Task: estimate the G₀W₀@HSE06 result for chalcopyrite silver gallium selenide (start: HSE06).
Answer: minimum direct G0W0 band gap (HSE06 starting point) 1.77 eV and E<sub>g</sub>^dir − E<sub>g</sub> (HSE06+G0W0) 0.00 eV
Measurements on it find a band gap of 1.83 eV (chalcopyrite, 300 K).